| Compound | Space group | Functional | Result |
|---|---|---|---|
| Ca2I3Br | P-3m1, No. 164 | r²SCAN | unit cell volume 215.7 Å³; number of formula units Z 1 |
| Al3NbO7 | Pnma, No. 62 | r2SCAN+D3(BJ)-ATM | unit cell volume 550.4 Å³; number of formula units Z 4 |
| CaTa4O11 | P6_322, No. 182 | revTPSS | conventional cell volume 415.4 Å³; number of formula units Z 2; volume per atom 12.98 Å³ |
| HfW2O8 | P-3m1 | r2SCAN+rVV10 | unit cell volume 169.2 Å³; number of atoms in the cell 11 |
| GeBi2Sb2Te7 | P-3m1, No. 164 | rVV10 | unit cell volume 407.3 Å³; number of formula units Z 1 |
| CaCdSi | Cmcm, No. 63 | r2SCAN+D4 | unit cell volume 278.3 Å³; number of formula units Z 4 |
| Zr3CN | R3c | PET-OMat-S (machine-learned potential) | cell volume (hexagonal axes, Z = 6) 449.4 Å³ |
| Hf5Zr3O4 | Cm, No. 8 | r²SCAN | volume of the conventional unit cell 371.6 Å³; number of formula units Z 2 |
| EuNi2Ge4 | Fddd | PBE+U | cell volume 1144 Å³; number of atoms in the cell 56 |
| Mg2CdZnTe4 | Amm2, No. 38 | r2SCAN+D3(BJ) | volume of the unit cell 515.4 Å³; number of atoms in the cell 16 |
| WRe3 | P-6m2, No. 187 | PET-OMAD-S (machine-learned potential) | conventional cell volume (Z = 1) 59.64 Å³ |
| L11 PdPt | R-3m, No. 166 | r²SCAN | unit-cell volume (hexagonal axes, 6 atoms) 90.60 Å³ |
| Ti3GeO8 | Pmmm, No. 47 | PET-OMat-S (machine-learned potential) | cell volume V (Z = 1) 125.9 Å³ |
| Cs2GaP | P-62m | r²SCAN | cell volume 510.6 Å³; number of atoms in the cell 12 |
| PbHg3ZnS5 | R3m, No. 160 | HSE12s+SOC | volume of the conventional unit cell (hexagonal axes) 781.4 Å³; number of atoms in the cell 30; volume per atom 26.05 Å³ |
| Ta3NbC4 | Pm-3m | GGA-PBE | unit cell volume 89.88 Å³; number of atoms in the cell 8 |
| Te2As2Se | R-3m | MACE-MPA-0+D3(BJ) (machine-learned potential) | unit cell volume (hexagonal axes, 15 atoms) 395.6 Å³; volume per atom 26.38 Å³ |
| SrAg2Si2 | I4/mmm | r²SCAN | unit-cell volume (Z = 2) 202.1 Å³ |
| CuSe | F-43m | r²SCAN | cell volume V 161.0 Å³; number of atoms in the cell 8 |
| Ag3IrBr2Cl6 | C2/m | r2SCAN+rVV10 | volume of the unit cell 557.5 Å³; number of atoms in the cell 24 |
| MgY4Ni | F-43m, No. 216 | GGA-PBE | cell volume (96 atoms) 2546 Å³; volume per atom 26.52 Å³ |
| LiTiRuAs | F-43m, No. 216 | optPBE-vdW | unit cell volume 222.3 Å³; number of atoms in the cell 16; volume per atom 13.90 Å³ |
| Al2PAs | P3m1 | LDA | unit cell volume 254.5 Å³; number of atoms in the cell 12 |
| C4H3CuI2N2 | P2_12_12_1, No. 19 | r2SCAN+rVV10 | unit-cell volume (48 atoms) 766.6 Å³ |
| SrSiV2O8 | P-3, No. 147 | CHGNet 0.3.0+D3(BJ) (machine-learned potential) | cell volume 153.7 Å³; number of atoms in the cell 12 |
| Ba2Zn4Al2SiGe | Amm2, No. 38 | vdW-DF3-opt2 | unit cell volume 428.8 Å³; number of formula units Z 2 |
| In3BPSb3 | R3m | r²SCAN | cell volume V (hexagonal axes, 24 atoms) 683.1 Å³ |
| ordered Sn0.5Ge0.5 | F-43m, No. 216 | MACE-MPA-0 (machine-learned potential) | volume of the unit cell 227.8 Å³; number of atoms in the cell 8 |
| Ru4SiPd | P-6m2, No. 187 | PET-OMat-S (machine-learned potential) | unit cell volume (6 atoms) 83.86 Å³ |
| VNb3N4 | R-3m, No. 166 | r²SCAN | unit cell volume (hexagonal axes) 245.5 Å³; number of atoms in the cell 24 |
| AcIr2P | P6222 | r²SCAN | conventional cell volume (12 atoms) 235.2 Å³ |
| Lu5Ta3O6N6 | P1 | HSE | volume of the unit cell 265.0 Å³; number of formula units Z 1; volume per atom 13.25 Å³ |